Simulation summary

Ga3AlP2As2 in No. 24
functional: DFT-PBEsol
volume of the unit cell (32 atoms): 696.5 Å³

ZnSnO2 in P4mm
functional: PBE+D3(BJ)+U
cell volume: 66.33 Å³
number of formula units Z: 1

Ta3NbO10 in Cm
functional: PET-OMat-S (machine-learned potential)
cell volume: 398.0 Å³
number of formula units Z: 2

PdAu in No. 166
functional: PET-OMAD-S (machine-learned potential)
unit-cell volume (hexagonal axes): 94.15 Å³
number of formula units Z: 3
volume per atom: 15.69 Å³